With HSE06+D3, we obtain for the lithium palladium oxide Li₂PdO₂ in #71 a volume of the conventional unit cell (10 atoms) of 97.70 Å³ and a volume per atom of 9.770 Å³.